Calculated properties

Formula; Symmetry; Functional; Result
PrSbTe; Pnma; DFT (PBE); conventional cell volume (12 atoms) 372.1 Å³
In2Nb3Cl9; C2/m; r2SCAN meta-GGA; "conventional cell volume 1470 Å³; number of formula units Z 4"
Ta3Co8Al; C2/m; DFT (PBE); "conventional cell volume 295.5 Å³; number of formula units Z 2; volume per atom 12.31 Å³"
La2AgAuGa4; Amm2; r2SCAN meta-GGA; "conventional cell volume 338.5 Å³; number of atoms in the cell 16"
Ta4SiC2As; P-6m2; r2SCAN meta-GGA; "conventional cell volume 111.7 Å³; number of formula units Z 1; volume per atom 13.97 Å³"
Zn2HgTe3; I2_12_12_1; HISS; "conventional cell volume 657.3 Å³; number of formula units Z 4; volume per atom 27.39 Å³"
ZnIr2Ga; Fm-3m; r2SCAN meta-GGA; conventional cell volume (16 atoms) 217.8 Å³
Tl2O; R-3m; MACE-MPA-0+D3(BJ) (machine-learned potential); conventional cell volume (hexagonal axes, Z = 6) 441.0 Å³
In2Ga2SbAs2P; Pmm2; PET-OMat-S (machine-learned potential); "conventional cell volume 218.8 Å³; number of formula units Z 1; volume per atom 27.35 Å³"
HfCu2Al5; I4/mmm; r2SCAN meta-GGA; "conventional cell volume 237.1 Å³; number of formula units Z 2; volume per atom 14.82 Å³"
CsNbTe3; P63mc; r²SCAN+rVV10; conventional cell volume (10 atoms) 357.1 Å³
Hf5S2Se8; P-3m1; PBE+D3(BJ); "conventional cell volume 355.3 Å³; number of formula units Z 1; volume per atom 23.69 Å³"